2D heterostructure PtSe2/GeSe / r2SCAN+rVV10 / interlayer binding energy 20.2 meV/Å² / vdW gap width 3.19 Å / interfacial dipole 0.148 eV
HfNI on MoSeS / r2SCAN+rVV10 / interlayer binding energy 16.52 meV/Å² / vdW gap width 3.549 Å / interfacial dipole -0.13 eV
2D heterostructure MoTe2/GeH / r2SCAN+rVV10 / interlayer binding energy 9.88 meV/Å² / vdW gap width 2.91 Å / interfacial dipole -0.0155 eV
2D heterostructure WSe2/BiBrTe / r2SCAN+rVV10 / interlayer binding energy 14.0 meV/Å² / vdW gap width 3.66 Å / interfacial dipole -0.0142 eV
2D heterostructure HfS2/SbI3 / r2SCAN+rVV10 / interlayer binding energy 11.19 meV/Å² / vdW gap width 3.543 Å / interfacial dipole 0.079 eV
2D heterostructure LaOI/CdI2 / r2SCAN+rVV10 / interlayer binding energy 9.27 meV/Å² / vdW gap width 3.86 Å / interfacial dipole -0.00676 eV
2D heterostructure ZrS3/HfNBr / r2SCAN+rVV10 / interlayer binding energy 15.24 meV/Å² / vdW gap width 3.422 Å / interfacial dipole 0.03 eV